When L11 NiCu is calculated with LDA, the cell volume (hexagonal axes) is 62.53 Å³ and the number of formula units Z is 3.
We ran Stillinger-Weber (force field) on Cd3 S2 Te1 (P3m1) and found that its cell volume (6 atoms) is 165.5 Å³ and its volume per atom is 27.59 Å³.
When NiVGe (I4/mmm) is calculated with PBEsol, the cell volume is 156.5 Å³ and the number of atoms in the cell is 12.
We ran r2SCAN on Co3 Si5 (C2/m) and found that its cell volume is 189.1 Å³, its number of formula units Z is 2 and its volume per atom is 11.82 Å³.